First-principles data

In4SbP3 in P-43m by PET-OMat-S (machine-learned potential) -> cell volume V 230.7 Å³, number of formula units Z 1
LiOH in P4/nmm by r²SCAN+D3(BJ) (remark: doubtful: two programs disagree under rev-vdW-DF2) -> cell volume 49.11 Å³, number of formula units Z 2
Hg3Zn2Te5 in R3m by GAM -> conventional cell volume (hexagonal axes, 30 atoms) 1087 Å³, volume per atom 36.24 Å³
GaMn2O4 in Fd-3m by PBE+U -> volume of the conventional unit cell 640.6 Å³, number of atoms in the cell 56
CdSe (cadmium selenide) in Fm-3m by PBEsol -> unit cell volume 178.9 Å³, number of formula units Z 4
SnCdPb2Se4 in P2/m by PBEsol -> cell volume 210.2 Å³, number of atoms in the cell 8
Li2CrVP4O14 in P1 by r²SCAN+U -> unit cell volume 255.9 Å³, number of formula units Z 1
Sc2Co in I4/mcm by vdW-DF-cx -> conventional cell volume (Z = 4) 214.9 Å³, volume per atom 17.91 Å³
ScCu2YTe4 in P2/m by r²SCAN+rVV10 -> cell volume V (8 atoms) 214.3 Å³, volume per atom 26.79 Å³
Ga7AlIn4P6As6 in P1 by PBEsol -> volume of the conventional unit cell (24 atoms) 553.6 Å³
TlSnI3 in Cmcm by r2SCAN -> conventional cell volume 818.8 Å³, number of atoms in the cell 20
InZnN in P4/nmm by PET-OMAD-S (machine-learned potential) -> volume of the unit cell (6 atoms) 88.53 Å³
K2MoO6C in C2 by PBEsol -> unit cell volume (Z = 2) 372.4 Å³
Au4NbMg3 in P4/mmm by LDA -> conventional cell volume 133.3 Å³, number of formula units Z 1
Ti2ZrTe in Cmcm by r2SCAN -> volume of the conventional unit cell (Z = 4) 318.1 Å³, volume per atom 19.88 Å³
ErCoAgB2 in I-4m2 by PBEsol -> volume of the conventional unit cell 121.3 Å³, number of atoms in the cell 10, volume per atom 12.13 Å³
Al2Te5 in C2/m by optB86b-vdW -> cell volume V 448.6 Å³, number of atoms in the cell 14, volume per atom 32.04 Å³
Pt2MnSc in I4/mmm by SevenNet-l3i5 (machine-learned potential) -> cell volume 129.1 Å³, number of atoms in the cell 8, volume per atom 16.14 Å³
SrRu2Ge2 in Fddd by LDA -> cell volume (Z = 8) 787.8 Å³
Al8Pd in I4/mmm by r2SCAN -> conventional cell volume (Z = 2) 279.7 Å³
InHf4MgN2 in P-6m2 by MS-B86bl -> unit cell volume 135.5 Å³, number of formula units Z 1
NbBeRbO4 in P63 by r2SCAN -> unit cell volume (14 atoms) 228.5 Å³
hexagonal gallium(II) sulfide by r²SCAN+D3(BJ) -> cell volume 171.7 Å³, number of formula units Z 4, volume per atom 21.47 Å³
RbTlTe in R3m by vdW-DF-C09 -> volume of the conventional unit cell (hexagonal axes, Z = 3) 377.2 Å³